DFT results

Crystal & Space group & Case & Method & Result \\
\hline
ordered Ti₂Ge₀.₅Si₀.₅C & P-6m2 & - & DFT (r2SCAN) & states at the Fermi level 0.37 per eV per atom \\
zinc-blende ZnTe & - & nickel-for-zinc substitution & r2SCAN+rVV10 with HSE06 band edges & zero phonon line (electron capture at charge 0) 1.19 eV; relaxation energy (electron capture at charge 0) 0.18 eV; mean phonon energy (electron capture at charge 0) 17 meV; lower bound on the Huang Rhys factor (electron capture at charge 0) 10.2; classical barrier to nonradiative capture (electron capture at charge 0) 1.46 eV; emission peak if radiative (electron capture at charge 0) 1.01 eV \\